1. Nb₂MoSb (space group Ama2), 121Sb Mössbauer spectroscopy: r2SCAN isomer shift against InSb (Sb) 3.51 mm/s, quadrupole coupling (Sb) 1.16 mm/s, field gradient Vzz (Sb) -2.64 ×10²¹ V/m², field gradient's asymmetry (Sb) 0.35
2. Ti5GeSb3 (space group P63/mcm), 121Sb Mössbauer spectrum: r2SCAN isomer shift against InSb (Sb) 1.81 mm/s, quadrupole coupling (Sb) 3.69 mm/s, field gradient Vzz (Sb) -8.41 ×10²¹ V/m², field gradient's asymmetry (Sb) 0.96
3. TlSbSiSe₄ (space group P2₁/m), 121Sb Mössbauer spectroscopy: r²SCAN+rVV10 isomer shift against InSb (Sb) -7.26 mm/s, quadrupole coupling (Sb) 3.95 mm/s, field gradient Vzz (Sb) -9.00 ×10²¹ V/m², field gradient's asymmetry (Sb) 0.90
4. RhPt₁₄Sb (space group Cmmm), 121Sb Mössbauer spectroscopy: r2SCAN isomer shift against InSb (Sb) 1.43 mm/s, quadrupole coupling (Sb) 4.13 mm/s, field gradient Vzz (Sb) -9.42 ×10²¹ V/m², field gradient's asymmetry (Sb) 0.71
5. Au₄SiSb (space group P1̄), 121Sb Mössbauer spectroscopy: r2SCAN isomer shift against InSb (Sb) -2.68 mm/s, quadrupole coupling (Sb) -6.57 mm/s, field gradient Vzz (Sb) 15.0 ×10²¹ V/m², field gradient's asymmetry (Sb) 0.71
6. Y₆SbAs₂P₃ (space group C2/m), 121Sb Mössbauer spectroscopy: r2SCAN isomer shift against InSb (Sb) 1.34 mm/s, quadrupole coupling (Sb) -0.74 mm/s, field gradient Vzz (Sb) 1.69 ×10²¹ V/m², field gradient's asymmetry (Sb) 0.36
7. Mg₁₄GaSb (space group P6̄m2), 121Sb Mössbauer spectroscopy: r2SCAN isomer shift against InSb (Sb) -0.98 mm/s, quadrupole coupling (Sb) -3.53 mm/s, field gradient Vzz (Sb) 8.06 ×10²¹ V/m², field gradient's asymmetry (Sb) 0.00
8. Ba₂SnSbSe₅ (space group Cmc2₁), 121Sb Mössbauer spectroscopy: r²SCAN+rVV10 isomer shift against InSb (Sb) -6.88 mm/s, quadrupole coupling (Sb) -6.65 mm/s, field gradient Vzz (Sb) 15.2 ×10²¹ V/m², field gradient's asymmetry (Sb) 0.78
9. SbAsTe₃ (space group C2/m), 121Sb Mössbauer spectroscopy: r²SCAN+rVV10 isomer shift against InSb (Sb) -6.15 mm/s, quadrupole coupling (Sb) -1.58 mm/s, field gradient Vzz (Sb) 3.61 ×10²¹ V/m², field gradient's asymmetry (Sb) 0.10
10. Pd₉Al₂Sb (space group P4/mmm), 121Sb Mössbauer spectroscopy: r2SCAN isomer shift against InSb (Sb) 0.23 mm/s, quadrupole coupling (Sb) -1.83 mm/s, field gradient Vzz (Sb) 4.18 ×10²¹ V/m², field gradient's asymmetry (Sb) 0.00
11. AgBi2SbS6 (space group R3), 121Sb Mössbauer spectrum: r²SCAN+rVV10 isomer shift against InSb (Sb) 2.28 mm/s, quadrupole coupling (Sb) 0.08 mm/s, field gradient Vzz (Sb) -0.193 ×10²¹ V/m², field gradient's asymmetry (Sb) 0.00
12. Y₆Sn₂SbSe₃ (space group C2/m), 121Sb Mössbauer spectroscopy: r²SCAN+rVV10 isomer shift against InSb (Sb) 1.63 mm/s, quadrupole coupling (Sb) -1.18 mm/s, field gradient Vzz (Sb) 2.70 ×10²¹ V/m², field gradient's asymmetry (Sb) 0.33